Computed values

1. Ca₃ZnON₂ (space group P4/mmm, no. 123), valence-band holes: HSE06+SOC thermoelectric power (TEP) at 600 K with doping of 1e+18 per cubic centimetre 651 uV/K, thermoelectric power (TEP) at 600 K with doping of 1e+19 per cubic centimetre 453 uV/K, thermoelectric power (TEP) at 600 K with doping of 1e+20 per cubic centimetre 259 uV/K, thermoelectric power (TEP) at 600 K with doping of 1e+21 per cubic centimetre 85 uV/K
2. ThAgPO (space group P4/nmm, no. 129), n-type conduction: r2SCAN+SOC (remark: The undoped crystal's own electrons and holes change the coefficient by 10 μV/K or more up to 10¹⁸ per cm³ at 300 K, up to 10¹⁹ at 600 K and up to 10¹⁹ at 900 K, and the second set's often at heavier doping and lower temperature too. Those values hang on the gap, and on giving electrons and holes the same relaxation time. r2SCAN usually makes a gap too narrow. HSE06 gives these bands a gap of 0.30 eV) thermoelectric power (TEP) at 600 K with doping of 1e+18 per cubic centimetre -48 uV/K, thermoelectric power (TEP) at 600 K with doping of 1e+19 per cubic centimetre -157 uV/K, thermoelectric power (TEP) at 600 K with doping of 1e+20 per cubic centimetre -80 uV/K
3. ZnPdF6 (space group R-3), electrons: HSE06+SOC thermoelectric power (TEP) at 600 K with doping of 1e+18 per cubic centimetre -806 uV/K, thermoelectric power (TEP) at 600 K with doping of 1e+19 per cubic centimetre -607 uV/K, thermoelectric power (TEP) at 600 K with doping of 1e+20 per cubic centimetre -409 uV/K, thermoelectric power (TEP) at 600 K with doping of 1e+21 per cubic centimetre -214 uV/K
4. NbIrSi (space group Pnma), holes: HSE06+SOC thermoelectric power (TEP) at 600 K with doping of 1e+18 per cubic centimetre -4 uV/K, thermoelectric power (TEP) at 600 K with doping of 1e+19 per cubic centimetre -4 uV/K, thermoelectric power (TEP) at 600 K with doping of 1e+20 per cubic centimetre -3 uV/K, thermoelectric power (TEP) at 600 K with doping of 1e+21 per cubic centimetre 2 uV/K